Computed values

formula & symmetry & case & method & average electron effective mass [mₑ] \\
\hline
C16H15F3N2S & P-1 & - & r2SCAN+rVV10 & 14.00 \\
CdGa$_4$As$_4$S & R3m & - & r2SCAN+rVV10, without spin-orbit coupling, over all directions & 0.07 \\
KHC$_4$O$_4$F$_2$ & Pbcm & - & r2SCAN+rVV10 & 1.80 \\
LiRaRhF$_6$ & P312 & - & DFT-r2SCAN & 11.00 \\
Nb$_2$SbO$_7$F & Cmmm & - & DFT-PBEsol & 0.32 \\
ScInWO$_6$ & P-31c & - & DFT-r2SCAN & 1.13 \\
C24H16 & P21 & at 2 GPa & DFT (LDA) & 2.28 \\
Bi$_2$Sn$_2$Te$_5$ & P-3m1 & - & r2SCAN+rVV10 & 0.22 \\
InP$_5$ & Pmc2$_1$ & - & r2SCAN+rVV10 & 0.48 \\
Ba$_2$AlIn$_3$O$_8$ & P3 & - & DFT-r2SCAN & 0.36 \\
KAgO$_2$ & Pmmm & - & DFT-r2SCAN & 0.86 \\
Rb3Sc2InS6 & C2/m & - & r2SCAN+rVV10 & 0.88 \\